## GeSeTe₃Zr (space group P2₁/m, #11)
DFT (r2SCAN) results
ratio of largest to smallest in-plane hole effective mass: 22.4
lightest in-plane hole effective mass: 0.23 m0